Simulation summary

| Crystal | Symmetry | Theory | Result |
|---|---|---|---|
| Rb2Bi2USe6 | C2/m | r2SCAN+rVV10 | conventional cell volume (22 atoms) 744.3 Å³ |
| NbO$_4$Ru | Cmmm | MACE-MPA-0 (machine-learned potential) | conventional cell volume 140.0 Å³; number of atoms in the cell 12; volume per atom 11.66 Å³ |
| TmPd2Si | Pnma | r2SCAN | conventional cell volume (16 atoms) 272.3 Å³; volume per atom 17.02 Å³ |
| Au2ZnSiS3Se | Cm | r2SCAN | conventional cell volume (Z = 2) 359.3 Å³ |
| bcc potassium | - | AM05 | conventional cell volume 143.3 Å³; number of atoms in the cell 2; volume per atom 71.65 Å³ |
| Co3Sn2S2 | R-3m | PET-OMat-S (machine-learned potential) | conventional cell volume (hexagonal axes) 330.9 Å³; number of formula units Z 3 |
| calcium cyanamide | R-3m | optB86b-vdW | conventional cell volume (hexagonal axes) 172.1 Å³; number of atoms in the cell 12 |
| As$_4$Ga$_2$SiZn | I-42m | r2SCAN | conventional cell volume 353.6 Å³; number of atoms in the cell 16 |
| Zn3RuW4O16 | P2/c | r2SCAN+U | conventional cell volume (48 atoms) 526.6 Å³ |
| Cs4ZnP2 | R-3m | PBEsol | conventional cell volume (hexagonal axes, 21 atoms) 859.6 Å³ |
| N$_6$WZr$_3$ | Ibca | r2SCAN | conventional cell volume (Z = 8) 999.2 Å³ |
| hexagonal tungsten carbide | - | PBE | conventional cell volume 20.99 Å³; number of formula units Z 1; volume per atom 10.49 Å³ |
| Mg6In2N | P4/mmm | TM | conventional cell volume (Z = 1) 168.7 Å³ |
| Cd$_2$Hg$_2$S$_5$Zn | I-4m2 | r2SCAN | conventional cell volume 487.0 Å³; number of formula units Z 2 |
| Ni$_2$PtZn$_3$Zr$_3$ | P-62m | r2SCAN | conventional cell volume 145.0 Å³; number of formula units Z 1; volume per atom 16.11 Å³ |
| Ge$_6$SSe$_3$Te$_2$ | Pm | LDA | conventional cell volume 269.9 Å³; number of atoms in the cell 12 |
| C16H20MnN2O18 | P-1 | r2SCAN+U+rVV10 | conventional cell volume (57 atoms) 522.1 Å³ |
| GaInPt | F-43m | PBE | conventional cell volume 245.1 Å³; number of formula units Z 4; volume per atom 20.42 Å³ |
| Al$_2$GaP$_3$ | Immm | MS0 | conventional cell volume 196.2 Å³; number of atoms in the cell 12; volume per atom 16.35 Å³ |
| Cd3Ga2SnO8 | Cm | MACE-MPA-0 (machine-learned potential) | conventional cell volume (Z = 2) 374.2 Å³ |
| F$_4$Tl$_2$V | I4/mmm | HSE06 | conventional cell volume (Z = 2) 248.7 Å³ |
| diamond-cubic Ge | Fd-3m | PBEsol | conventional cell volume (8 atoms) 182.4 Å³; volume per atom 22.80 Å³ |
| potassium tetrabromoplatinate(II) | P4/mmm | MACE-MPA-0+D3(BJ) (machine-learned potential) | conventional cell volume 239.9 Å³; number of formula units Z 1; volume per atom 34.27 Å³ |
| KScTe4 | P4/nbm | r2SCAN | conventional cell volume 389.9 Å³; number of formula units Z 2 |